Within HSE, MgZn3Se4 [P-43m, cubic] is found to have a lowest optical phonon at the zone centre (negative if imaginary) of 66.73 cm⁻¹.

A (001) slab of CmAs (with a thickness of about 12 Å) was studied in PBEsol+U, where its net magnetic moment equals 3.49 μB/atom.